First-principles data

At the HSE06, as a correction to r2SCAN level, a (101)-oriented Al1 B1 Cu2 S4 surface (space group I-4) (remark: from the mean of two faces 0.3 eV apart) shows a surface electron affinity χ calculated with HSE06 of 3.22 eV and an ionization energy of the lowest-energy surface (HSE06) of 6.24 eV.